Simulation summary

| Crystal | Space group | Method | Magnitude of the valence-band spin splitting [meV] | VB spin-splitting coefficient α [eV Å] | SOC-induced conduction-band spin splitting [meV] | SOC-induced spin-splitting parameter α (conduction band) [eV Å] |
|---|---|---|---|---|---|---|
| monoclinic Br1 Ce1 Cl4 Li1 | C2/m, no. 12 | r²SCAN + spin-orbit coupling | 0.00 | 0.00 | 0.00 | 0.00 |
| orthorhombic Cl3 Sb1 | Pnma, no. 62 | r²SCAN + spin-orbit coupling | 0.00 | 0.00 | 0.00 | 0.00 |
| monoclinic Ca5 Cl5 Ga1 | C2/m, no. 12 | r²SCAN + spin-orbit coupling | 0.00 | 0.00 | 0.00 | 0.00 |
| CeMg4N4 | C2/m | r²SCAN + spin-orbit coupling | 0.00 | 0.00 | 0.00 | 0.00 |